{"formula": "Hf₂CrC₃", "sg": "P6₃/mmc", "xc": "r2SCAN meta-GGA", "net moment [μB/formula unit]": 0.00}
{"formula": "LiCoBr₂F", "sg": "C2/m", "xc": "r2SCAN+U", "remark": "the magnetic order is undecided", "total magnetic moment per formula unit [μB]": 0.6}
{"formula": "K₄CuV₅O₁₅Cl", "sg": "P4", "xc": "r2SCAN meta-GGA", "total spin moment per formula unit [μB]": 1.00}
{"formula": "Na₃Mn₂BiO₆", "sg": "C2", "xc": "mBJ", "magnetic moment [μB/formula unit]": 0.00}
{"formula": "TiTa₂O₇", "sg": "Cm", "xc": "r2SCAN+rVV10", "net moment [μB/formula unit]": 0.00}
{"formula": "NaIrTe2", "sg": "R-3m", "xc": "r2SCAN+rVV10", "net magnetic moment [μB/formula unit]": 0.00}
{"formula": "Ca₃YPu₂N₆", "sg": "C2/m", "xc": "r2SCAN meta-GGA", "total magnetic moment [μB per formula unit]": 7.00}
{"formula": "Sr2Hf3Zn7", "sg": "P-3m1", "xc": "r2SCAN+rVV10", "remark": "the magnetic order is undecided", "total spin moment [μB per formula unit]": 0.31}